Calculated properties

crystal  symmetry  system  theory  result
ZnZrNb2O8  P2, No. 3  H interstitial defect  r2SCAN with HSE06 band edges  PL FWHM (300 K, hole capture, initial charge 0) 0.66 eV
CrMnCoGa  Imm2  -  r2SCAN+SOC  orbital moment μ_L of Co for b-axis magnetisation 0.044 μ_B; cobalt orbital moment m_orb for S ∥ a 0.050 μ_B